Simulation summary

When AlBNP (Pmc2$_1$) (-1.5% isotropic strain within the (100) plane) is calculated with PBE0, the calculated smallest direct gap is 2.464 eV.
We ran DD-RSH-CAM on Li$_2$GeMoN$_4$ (I-4) (-1% isotropic strain within the (001) plane) and found that its calculated smallest direct gap is 3.528 eV.
When Cd$_2$Ge$_2$AsP$_3$ (C2) is calculated with DD-r2SCANH, the calculated smallest direct gap is 1.353 eV.
We ran evGW@r2SCAN on CsKRb$_2$Li$_4$Te$_4$ (I4mm) and found that its calculated smallest direct gap is 4.316 eV.
When MgCdZnSe3 (P3m1) is calculated with TASK, the calculated smallest direct gap is 2.553 eV.
We ran HSE06+D3(BJ) on Ti$_2$SnPtS$_8$ (P2/m) (fixed Ti$_2$SnPtSe$_8$ cell) and found that its calculated smallest direct gap is 1.003 eV.
We ran evGW0@r2SCAN on Al2PAs (Pmn21) (-2.4% uniaxial strain along [010]) and found that its calculated smallest direct gap is 2.380 eV.
When Pb$_3$SSe$_2$ (P-3m1) is calculated with M06-HF, the calculated smallest direct gap is 5.506 eV.
We ran sX-LDA on MgPb$_2$SSe$_2$(11-20) surface (P3m1) (6.1 Å thick film) and found that its calculated smallest direct gap is 1.204 eV.
When Na3BiSe4 (I-42m) is calculated with DSH, the calculated smallest direct gap is 2.531 eV.
When magnesium oxide (MgO) (P3m1) (+3.6% shear, axes [1-100] and [11-20]) is calculated with AM05, the calculated smallest direct gap is 3.291 eV. Measurements on unstrained MgO (Fm-3m) find a band gap of 7.6 eV.
When C$_{34}$H$_{44}$ (P-1) (under 3 GPa) is calculated with evGW0@r2SCAN, the calculated smallest direct gap is 3.050 eV.
When In$_7$AlSb$_8$ (Amm2) (-3% [010] uniaxial strain) is calculated with r2SCAN meta-GGA, the calculated smallest direct gap is 0.174 eV.
When Ti$_3$S$_3$Se$_2$Te (R3) is calculated with HISS (remark: doubtful), the calculated smallest direct gap is 0.696 eV.
When SrCaAuSb (F-43m) (fixed SrCaAuBi cell) is calculated with HSE06 hybrid DFT, the calculated smallest direct gap is 0.673 eV.
When Cd$_2$Hg$_3$S$_2$Se$_3$ (Cm) (-3.6% isotropic strain within the (100) plane) is calculated with B1WC, the calculated smallest direct gap is 0.458 eV.